First-principles data

## Ba3Sr3Ag2In [P-62m]
DFT (r2SCAN) results
spin polarisation P(EF): -2 %

## Ca7NiIr2O12 [R32]
r2SCAN+U results
spin polarisation P(EF): 100 %

## Ba4PdGa3 [Pmm2]
DFT (r2SCAN) results
spin polarisation P(EF): 11 %

## MnRhGe [P-62m]
DFT (r2SCAN) results
spin polarisation P(EF): -29 %

## Ba5VN5 [C2/m]
r2SCAN+rVV10 results
spin polarisation P(EF): -90 %